DFT results

formula	symmetry	system	method	result
GaAlN2	P3m1	at 12 GPa	LDA	conduction-band effective mass 0.27 m_e
ZrGeO4	Cmmm	-2.25% biaxial strain in the (010) plane	HSE06	calculated bandgap 3.3 eV